* Ca5SrSe6 (space group C2/m, No. 12): r²SCAN+rVV10 and r²SCAN position of the strongest infrared absorption band 179 1/cm, IR intensity of the most intense mode 966 km/mol, total intensity of the IR-active modes 3376 km/mol, frequency of the highest polar LO mode 264 1/cm
* LaIrSn3 (space group I4mm): r²SCAN unscreened intraband plasma energy 3.27 eV, unscreened plasma energy (minimum over polarisation directions) 3.13 eV, lowest plasmon energy ħω_pl 13.67 eV, percentage of solar radiation absorbed by an opaque slab 44 %, T_vis of a 10 nm film 22 %, hyperbolic bandwidth 0.00 eV
* AgSc4S2 (space group Cmcm, No. 63): r²SCAN V_zz at the Ag nucleus -8.34 ×10²¹ V/m², η_Q(Ag) 0.38, V_zz at the S nucleus 0.33 ×10²¹ V/m², η_Q(S) 0.98, size of the S NMR quadrupolar coupling C_Q 0.555 MHz, maximum sulfur nuclear quadrupole resonance (NQR) frequency 0.318 MHz
* In–Zn–Sn–Hf–O glass (23.2 at.% In, 10.6 at.% Zn, 4.5 at.% Sn, 2.4 at.% Hf and 59.3 at.% O): r²SCAN (remark: a learned potential made the glass) low-frequency dielectric constant 15.4
* FeNbO4 (space group C2/m), neutral Fe vacancy, Fe-rich: r²SCAN+U change in total magnetic moment 2 μB
* Y(CN2)F (space group P21/m), holes: r²SCAN+SOC thermopower at 600 K for a doping level of 1e+18 cm⁻³ 684 μV K⁻¹, thermopower at 600 K for a doping level of 1e+19 cm⁻³ 486 μV K⁻¹, thermopower at 600 K for a doping level of 1e+20 cm⁻³ 293 μV K⁻¹, thermopower at 600 K for a doping level of 1e+21 cm⁻³ 142 μV K⁻¹
* GeTeSe glass (atomic ratio Ge:Te:Se = 19:26:55): r²SCAN (remark: a learned potential made the glass) low-frequency dielectric constant 13.310
* GaTiSbO6 (space group P42nm), electrons: r²SCAN+SOC thermopower at 300 K for a doping level of 1e+18 cm⁻³ -522 μV K⁻¹, thermopower at 300 K for a doping level of 1e+19 cm⁻³ -326 μV K⁻¹, thermopower at 300 K for a doping level of 1e+20 cm⁻³ -148 μV K⁻¹, thermopower at 300 K for a doping level of 1e+21 cm⁻³ -46 μV K⁻¹